r2SCAN predicts that the (110) surface plane of tetragonal RuCuAl3 [I4mm] (6.6 Å thick film) has a calculated energy band gap of 0.00 eV.
MVS predicts that trigonal In2As2TeSSe4 [P3m1] (m/n superlattice, m = 2, n = 2) has a calculated energy band gap of 0.29 eV.